Crystal; Method; Energy relative to the P4/mmm phase [meV/atom]
hexagonal BMg₃N₃; DFT-PBEsol; -26.16